First-principles data

monoclinic La₃Fe₄CmO₁₂ (Pm)
functional: r2SCAN+U
Cm 6d orbital occupancy per atom: 1.2
center of gravity of occupied Cm 6d states relative to the valence band edge Ev: -3.07 eV
Cm 5f orbital occupancy per atom: 7.1
center of gravity of occupied Cm 5f states relative to the valence band edge Ev: -1.03 eV
occupation n_2p per O atom: 5.0
occupied O 2p band centre relative to the VBM: -2.51 eV